{"formula": "SnS", "sg": "Pnma", "xc": "HSE06+D3", "unit-cell volume [Å³]": 184.5, "number of atoms in the cell": 8}
{"formula": "HfTiSi2O8", "sg": "Immm", "xc": "DFT (PBE)", "unit-cell volume (24 atoms) [Å³]": 237.5}
{"formula": "GeC", "sg": "Ama2", "xc": "HSE06 hybrid DFT", "unit-cell volume [Å³]": 257.9, "number of atoms in the cell": 16}
{"formula": "C10H16N2O8", "sg": "P-1", "xc": "r2SCAN+rVV10", "unit-cell volume (Z = 1) [Å³]": 298.4}
{"formula": "YCu6O8", "sg": "Fm-3m", "xc": "r2SCAN+U", "unit-cell volume [Å³]": 792.0, "number of formula units Z": 4}
{"formula": "LiAgTaNbO6", "sg": "R3", "xc": "MACE-MPA-0 (machine-learned potential)", "unit-cell volume (hexagonal axes, Z = 3) [Å³]": 361.2}
{"formula": "PtAg", "sg": "Pm-3m", "xc": "DFT (PBEsol)", "unit-cell volume (Z = 1) [Å³]": 31.54}
{"formula": "ZrTiNbSb", "sg": "I4/mmm", "xc": "SevenNet-l3i5 (machine-learned potential)", "unit-cell volume (Z = 4) [Å³]": 321.4, "volume per atom [Å³]": 20.09}
{"formula": "Ag2Te3S", "sg": "Cc", "xc": "r2SCAN+rVV10", "unit-cell volume [Å³]": 625.9, "number of atoms in the cell": 24}
{"formula": "Al4AsP3", "sg": "Pm", "xc": "HSEsol", "unit-cell volume [Å³]": 166.4, "number of formula units Z": 1, "volume per atom [Å³]": 20.80}
{"formula": "PdCuAu3", "sg": "Cm", "xc": "r2SCAN meta-GGA", "unit-cell volume (Z = 2) [Å³]": 158.7}
{"formula": "Cd2HgS2Te", "sg": "I-4m2", "xc": "Stillinger-Weber (force field)", "unit-cell volume (12 atoms) [Å³]": 332.4}
{"formula": "β-lithium aluminium hydride", "xc": "PET-OMAD-S (machine-learned potential)", "unit-cell volume (24 atoms) [Å³]": 202.4, "volume per atom [Å³]": 8.434}
{"formula": "Ga3AlBP5", "sg": "R3m", "xc": "DFT (PBEsol)", "unit-cell volume (hexagonal axes) [Å³]": 554.1, "number of formula units Z": 3}
{"formula": "SrYF5", "sg": "C2/c", "xc": "r2SCAN+rVV10", "unit-cell volume [Å³]": 374.4, "number of atoms in the cell": 28, "volume per atom [Å³]": 13.37}
{"formula": "BaCdSnAs", "sg": "P4/nmm", "xc": "r2SCAN meta-GGA", "unit-cell volume [Å³]": 240.6, "number of atoms in the cell": 8}
{"formula": "Sc3GaAl3P7", "sg": "R3m", "xc": "DFT (PBEsol)", "unit-cell volume (hexagonal axes, Z = 3) [Å³]": 940.0}
{"formula": "NaPbI3", "sg": "Pm-3m", "xc": "DFT (PBEsol)", "unit-cell volume (5 atoms) [Å³]": 238.3}
{"formula": "VW2Si6", "sg": "I4/mmm", "xc": "PET-MAD-S 1.6 (machine-learned potential)", "unit-cell volume (Z = 2) [Å³]": 234.0}
{"formula": "W3VCrN5", "sg": "R3m", "xc": "HSE06 hybrid DFT", "remark": "not the ground state", "unit-cell volume (hexagonal axes) [Å³]": 287.4, "number of formula units Z": 3}
{"formula": "Sc4Ge2Br3Cl", "sg": "Cm", "xc": "rVV10", "unit-cell volume [Å³]": 492.2, "number of formula units Z": 2, "volume per atom [Å³]": 24.61}
{"formula": "L10 PdCd", "xc": "SevenNet-l3i5 (machine-learned potential)", "unit-cell volume [Å³]": 35.24, "number of formula units Z": 1}
{"formula": "WIr", "sg": "P4/mmm", "xc": "DFT (PBEsol)", "unit-cell volume [Å³]": 29.44, "number of atoms in the cell": 2}
{"formula": "BaLa17Sc6O36", "sg": "P1", "xc": "r2SCAN meta-GGA", "unit-cell volume (Z = 1) [Å³]": 999.0}